DFT results

formula & symmetry & case & theory & median group velocity of heat-carrying phonons along the direction of highest thermal conductivity [km/s] & median phonon scattering time for heat-carrying modes in the direction of best heat conduction [ps] \\
\hline
tetragonal As2 Cu1 La2 O2 Rh1 & P$\bar{4}$m2 & 300 K & r²SCAN & 1.7 & 1.8 \\